Computed values

V6SnGe (Pm-3) by TM => volume of the unit cell (8 atoms) 113.3 Å³
Sr2AuH2I (P4mm, no. 99) by r2SCAN meta-GGA => volume of the unit cell (Z = 1) 140.6 Å³, volume per atom 23.43 Å³
MgAu2GeS4 (I-4, no. 82) by MACE-MPA-0 (machine-learned potential) => volume of the unit cell (16 atoms) 360.7 Å³, volume per atom 22.55 Å³
YCuO2 (P2_1/m, no. 11) by r2SCANh => volume of the unit cell (Z = 20) 1236 Å³, volume per atom 15.45 Å³
AlTaO4 (Pc, no. 7) by r2SCAN+rVV10 => volume of the unit cell (12 atoms) 116.1 Å³
Nb2CuSi2 (C2/m, no. 12) by r2SCAN meta-GGA => volume of the unit cell 290.0 Å³, number of atoms in the cell 20
Li4Ba4BiSb3 (I4mm, no. 107) by DFT (PBEsol) => volume of the unit cell 726.5 Å³, number of formula units Z 2, volume per atom 30.27 Å³
Mg4VO5 (R-3m) by r2SCAN meta-GGA => volume of the unit cell (hexagonal axes) 281.7 Å³, number of formula units Z 3, volume per atom 9.390 Å³
Cd2SeTe (I-42d, no. 122) by BLYP => volume of the unit cell (16 atoms) 566.5 Å³
Al5P3AsSb (R3m, no. 160) by r2SCAN+SOC => volume of the unit cell (hexagonal axes) 678.7 Å³, number of atoms in the cell 30, volume per atom 22.62 Å³
Li2TaNbO6 (C2, no. 5) by SevenNet-l3i5 (machine-learned potential) => volume of the unit cell 253.6 Å³, number of formula units Z 2
ZrCoH2 (Cmcm, no. 63) by r2SCAN meta-GGA => volume of the unit cell 154.4 Å³, number of atoms in the cell 16, volume per atom 9.650 Å³
Y2CoMnO6 (P21/c) by r2SCAN+U => volume of the unit cell 219.6 Å³, number of atoms in the cell 20, volume per atom 10.98 Å³
Rb2MgCl2Br2 (I4/mmm, no. 139) by optPBE-vdW => volume of the unit cell (Z = 2) 436.6 Å³
Ba16Hf3Ti12SiO48 (I4mm, no. 107) by HSEsol => volume of the unit cell (Z = 2) 2027 Å³
YNbO4 (P2/c, no. 13) by PET-OMAD-S (machine-learned potential) => volume of the unit cell (12 atoms) 144.4 Å³
ScB3O6 (C2, no. 5) by r2SCAN meta-GGA => volume of the unit cell 229.8 Å³, number of formula units Z 2
hexagonal TiB2 by MS2 => volume of the unit cell (3 atoms) 25.38 Å³
Hf4AuC2As (P-6m2, no. 187) by r2SCAN meta-GGA => volume of the unit cell 128.8 Å³, number of formula units Z 1
InPbSb (P6_3mc, no. 186) by WC => volume of the unit cell 185.7 Å³, number of formula units Z 2
Cd2PCl (P-4m2, no. 115) by r2SCAN+rVV10 => volume of the unit cell (Z = 1) 107.0 Å³
CaSnN2 (P4/nmm, no. 129) by DFT (PBEsol) => volume of the unit cell (Z = 2) 124.9 Å³
ZnIn2Te3Se (Cm, no. 8) by DFT (PBEsol) => volume of the unit cell (14 atoms) 440.3 Å³
Ru2WO7 (P21) by r2SCAN+rVV10 => volume of the unit cell 876.0 Å³, number of formula units Z 8
BC2N (Pmm2, no. 25) by revPBE => volume of the unit cell 24.15 Å³, number of formula units Z 1, volume per atom 6.038 Å³
sulphotsumoite (Bi3Te2S) by PBE+D3+SOC => volume of the unit cell 386.6 Å³, number of formula units Z 2
Rb2ZrSnTe4 (C2/c, no. 15) by r2SCAN+rVV10 => volume of the unit cell 1206 Å³, number of atoms in the cell 32
NaCaVO4 (Cmcm) by r2SCAN meta-GGA => volume of the unit cell 388.1 Å³, number of formula units Z 4
SrMgSnBr6 (P4_2nm, no. 102) by r2SCAN+rVV10 => volume of the unit cell (Z = 2) 598.3 Å³, volume per atom 33.24 Å³
PbSn3Se4 (Cmmm, no. 65) by r2SCAN meta-GGA => volume of the unit cell 444.5 Å³, number of atoms in the cell 16
Nb3Se2Te4 (P3m1, no. 156) by optB88-vdW => volume of the unit cell 246.3 Å³, number of formula units Z 1
Ba2YFe3O8 (P4/mmm) by r2SCAN+U => volume of the unit cell (14 atoms) 182.3 Å³